Computed values

| Formula | Symmetry | Theory | Absorptive part of the interband relative permittivity at 0.5 eV | Absorptive part of the interband relative permittivity at 0.75 eV | Absorptive part of the interband relative permittivity at 1 eV | Absorptive part of the interband relative permittivity at 1.25 eV | Absorptive part of the interband relative permittivity at 1.5 eV | Absorptive part of the interband relative permittivity at 2 eV |
|---|---|---|---|---|---|---|---|---|
| CaIrInGa | C2/m, no. 12 | r²SCAN | 55 | 32 | 27 | 22 | 16 | 14 |